Computed values

LiBi$_{2}$PtO$_{6}$ (space group No. 14) by r²SCAN -> O 2p PDOS per atom integrated over occupied states 4.9, DOS-weighted average of E − E$_{F}$ over occupied O 2p states -3.40 eV